First-principles data

At the PET-OMAD-S (machine-learned potential) level, Sc4PSb3 (Cmmm) shows a lowest optical phonon at the zone centre (negative if imaginary) of 70.55 cm⁻¹, a mean linear thermal expansion coefficient at 300 K of 13.46 10⁻⁶/K, a mean Grüneisen parameter at 300 K of 1.699, a heat capacity at constant pressure at 300 K of 191.12 J/(mol K) and an entropy at 298.15 K of 261.12 J/(mol K).

According to r²SCAN, the Ta-Mo compound Ta₂Mo₁₃ (No. 2) has an energy above hull of 4 meV/atom, a cohesive energy of 6.01 eV/atom, a states at Fermi level of 0.46 per eV per atom, an unenhanced Sommerfeld coefficient of 16.2 mJ/(mol K²), a density of 11.2 g/cm³ and a formation energy with spin-orbit coupling of -0.074 eV/atom.

According to r2SCAN+rVV10, amorphous Ge₂₂Si₂₅Te₅₃ (remark: a learned potential made the glass) has a vibrational entropy at 300 K of 4.87 k_B per atom and a zero-point energy of 29.7 meV/atom.

According to r²SCAN, Ge3 S1 Sc8 Se4 (No. 166) has an energy above hull of 0.0 meV/atom, a cohesive energy of 5.15 eV/atom, a states at Fermi level of 0.25 per eV per atom, an unenhanced Sommerfeld coefficient of 9.6 mJ/(mol K²) and a density of 4.70 g/cm³.